1. Sb2O5 [C2/c]: r²SCANh calculated direct band gap 2.34 eV, calculated Eg^SOC 2.32 eV, mass per unit volume 6.74 g/cc, E_hull (compound itself excluded from the hull) -129 meV/atom [experiment: density = 6.7 g/cm³; Sb2O5 (phase not stated): band gap = 3.0 eV (anodic passive film on the metal)]
2. Ba6Hf5S16 [I4/mmm, No. 139]: HSE06 hybrid DFT calculated direct band gap 1.75 eV, calculated Eg^SOC 1.32 eV, calculated lowest direct bandgap including spin-orbit interaction 1.64 eV
3. KNaAl2Si2Te2Se6 [P1, No. 1]: HSE06 hybrid DFT calculated direct band gap 2.62 eV, calculated Eg^SOC 2.62 eV
4. Ba2Zn(BO3)2 [C2/m]: r2SCAN meta-GGA calculated direct band gap 4.52 eV